Computed values

When the (10-10) surface of Li3CeBi2 (space group P-3m1) (12.1 Å film) is calculated with PBEsol+SOC, the highest spin magnetic moment among all atomic sites is 0.900 μ_B and the maximum absolute site-resolved orbital moment m_orb is 0.848 μ_B.
We ran CHGNet 0.3.0 (machine-learned potential) on FeNi2Au (space group R-3m) (+0.75% biaxial strain in the (0001) plane) and found that its strain energy is 1.102 meV atom⁻¹ and its average in-plane stress (σxx + σyy)/2 (tensile > 0) is 1.770 GPa.
When Rb2Mg2BiAs (space group P4mm, #99) is calculated with r2SCAN+rVV10, the effective mass of electrons is 0.14 m_e.
When Tm_La in LaTmO3 (space group Pnma, #62) is calculated with r2SCAN with HSE06 band edges (remark: further charges may be stable), the spectral width of the emission at T = 300 K (h⁺ capture, initial q = -2) is 0.52 eV.
We ran r2SCAN on YTaPd2Sn2 (space group Pmn21) and found that its nearest-neighbour bond length d(Ta–Pd) is 2.56 Å, its nearest-neighbour bond length d(Pd–Sn) is 2.64 Å and its nearest-neighbour bond length d(Y–Pd) is 2.82 Å.
When the Zn_In–H_i pair in bixbyite In2O3 (space group Ia-3, #206) is calculated with HSE06 (remark: the host may rearrange around Zn_In(+1)), the association energy for Fermi level at the host's own trapped hole's level (> 0 is attractive) is -0.02 eV.
When ScTiAs (space group I4/mmm) is calculated with r2SCAN, for the best-conducting or the mean polarisation (remark: above a zero of ε1 at 1.27 eV that is too damped to count), the energy of the first plasmon for the polarisation of highest conductivity or averaged over polarisations is 17.97 eV.
When GdAg3Cl6 (space group C2, #5) is calculated with HSE06, the computed minimum direct band gap is 3.89 eV.
When Tl2SrNpBr8 (space group P2/m) is calculated with r2SCAN+rVV10, the site-projected magnetic moment of Np is 2.97 μ_B.
When Pbam Y4C5(010) on I4/m Ti4O5(101) is calculated with r2SCAN+rVV10, the separation work is 3.21 J/m², the minimum interfacial distance is 1.99 Å and the work function difference (Y4C5 minus Ti4O5) is -0.61 eV.
When FeB-type HfB is calculated with r2SCAN, the DOS(EF) (with SOC) is 0.37 per eV per atom and the cohesive energy with SOC is 6.90 eV atom⁻¹.
We ran PET-OMAD-S (machine-learned potential) on Y2Rh2Zn (100) (space group C2/c, #15) (9.5 Å film) and found that its surface energy σ is 1.34 J/m².
We ran HSE06 on F_O in CaGeO3 wollastonite (space group P-1, #2) (site 2i at 0.23 0.64 0.54) and found that its ε(1-/1+) − Ev is 3.68 eV and its Ec − ε(1-/1+) is 1.81 eV.
When Fe3AuN (space group Pm-3m, #221) is calculated with r2SCAN, the incompressibility is 200 GPa.
When chalcopyrite AgAlTe2 (+1.6% uniaxial strain along [110]) is calculated with PBEsol, the strain energy is 1.146 meV atom⁻¹ and the uniaxial normal stress (compression negative) is 0.768 GPa.
When Ag5Te4 (space group P-1, #2) is calculated with r2SCAN, the DOS(EF) (with SOC) is 0.31 per eV per atom.